First-principles data

AgMgGe2O6 (space group C2/c); DFT-r2SCAN; unit cell volume (40 atoms): 481.6 Å³